crystal  space group  case  method  remark  result
(110)-oriented W3Nb surface  Fm-3m, no. 225  -  r2SCAN+rVV10  -  specific surface energy 3.63 J m⁻²
Zn3Hg2Se4Te  R3m, no. 160  at 2 GPa  Stillinger-Weber (force field)  without LO-TO splitting  ω_max(Γ) 327 cm⁻¹
Fe2O5P  C2/c, no. 15  -  r2SCAN+U  -  bulk elastic modulus 166 GPa
GaInO2  R32, no. 155  -  r2SCAN  -  crystal density 6.07 g/cm3; energy relative to competing phases 167 meV atom⁻¹; energy of cohesion 4.25 eV/atom